Simulation summary

formula & space group & theory & remark & result \\
\hline
orthorhombic NbCu3 & Pmmn & r2SCAN & - & unit-cell volume 104.9 Å³; number of formula units Z 2; volume per atom 13.11 Å³ \\
tetragonal YCuZnIn2 & I4mm & PET-OMat-S (machine-learned potential) & - & unit-cell volume (Z = 2) 210.9 Å³ \\
monoclinic Mg2Zn2S3Se & Pm & PET-OMat-S (machine-learned potential) & - & unit-cell volume (8 atoms) 180.2 Å³ \\
Ba2BiBr & R-3m & r2SCAN+rVV10 & - & unit-cell volume (hexagonal axes) 507.7 Å³; number of formula units Z 3 \\
hexagonal ZnMoN2 & P6_3/mmc & r2SCAN & - & unit-cell volume (Z = 2) 78.96 Å³ \\
monoclinic MnTiS4 & P2/m & r2SCAN+rVV10 & - & unit-cell volume (Z = 1) 115.1 Å³ \\
cubic Al3GaP4 & P-43m & PBE & - & unit-cell volume 167.1 Å³; number of formula units Z 1 \\
Na3PdO2 & Ibam & r2SCAN & - & unit-cell volume 328.8 Å³; number of formula units Z 4 \\
Na3AlS3 & P21/c & r2SCAN & - & unit-cell volume (56 atoms) 1234 Å³ \\
tetragonal BaMg2Sb2 & I4/mmm & optB88-vdW & - & unit-cell volume 311.6 Å³; number of formula units Z 2 \\
L12 FePd3 & - & HSEsol & - & unit-cell volume (4 atoms) 56.16 Å³; volume per atom 14.04 Å³ \\
Ta2Ni2Zn3 & C2/m & MACE-MPA-0 (machine-learned potential) & - & unit-cell volume 200.1 Å³; number of formula units Z 2 \\
monoclinic LiCuBeSnS4 & Pc & HSE06 & - & unit-cell volume 305.4 Å³; number of formula units Z 2; volume per atom 19.09 Å³ \\
triclinic CuNb2Br2F12 & P-1 & rev-vdW-DF2 & - & unit-cell volume 278.5 Å³; number of atoms in the cell 17 \\
Ga2Al3B3N8 & P-6m2 & MACE-MPA-0+D3(BJ) (machine-learned potential) & - & unit-cell volume 187.4 Å³; number of atoms in the cell 16 \\
FrRbK2Cl4 & P2/m & r2SCAN & - & unit-cell volume 286.5 Å³; number of formula units Z 1 \\
Ruddlesden–Popper Sr2FeO3F & - & r2SCAN+U+rVV10 & - & unit-cell volume 194.2 Å³; number of atoms in the cell 14 \\
orthorhombic In2Al2As3Sb & Fmm2 & r2SCAN & - & unit-cell volume 865.6 Å³; number of atoms in the cell 32 \\
monoclinic HgInSb & C2/m & r2SCAN & - & unit-cell volume 329.1 Å³; number of atoms in the cell 12; volume per atom 27.43 Å³ \\
orthorhombic RuPtCuAl & Pmmm & r2SCAN & - & unit-cell volume 53.27 Å³; number of formula units Z 1; volume per atom 13.32 Å³ \\
rock-salt AgF & - & vdW-DF2 & - & unit-cell volume (Z = 4) 134.1 Å³ \\
orthorhombic SnSi2CGe2 & Imm2 & MACE-MPA-0 (machine-learned potential) & - & unit-cell volume (12 atoms) 234.1 Å³ \\
tetragonal AgZn2GaO4 & I-42m & r2SCAN & - & unit-cell volume 201.9 Å³; number of atoms in the cell 16 \\
orthorhombic AlCoRuNi & Pmmm & MS-PBEl & - & unit-cell volume 49.40 Å³; number of atoms in the cell 4; volume per atom 12.35 Å³ \\
Pd4Zn3Al & I4/mmm & r2SCAN & - & unit-cell volume 223.8 Å³; number of formula units Z 2 \\
Sc8CoAg2 & C2/m & r2SCAN & - & unit-cell volume (Z = 2) 467.9 Å³; volume per atom 21.27 Å³ \\
Ge2C3 & R3m & LDA & - & unit-cell volume (hexagonal axes) 319.7 Å³; number of formula units Z 6 \\
monoclinic CaMn2As2 & P2_1/m & r2SCAN & doubtful & unit-cell volume 203.6 Å³; number of atoms in the cell 10 \\
BaPtSn & P-6m2 & HSE06 & - & unit-cell volume 89.95 Å³; number of atoms in the cell 3; volume per atom 29.98 Å³ \\
tetragonal CsIrAs & P4/nmm & r2SCAN+rVV10 & - & unit-cell volume 198.6 Å³; number of atoms in the cell 6; volume per atom 33.10 Å³ \\
wurtzite InP & P63mc & GFN1-xTB (tight binding) & - & unit-cell volume 106.8 Å³; number of atoms in the cell 4 \\
cadmoselite (CdSe) & - & PBEsol & - & unit-cell volume 112.1 Å³; number of atoms in the cell 4 \\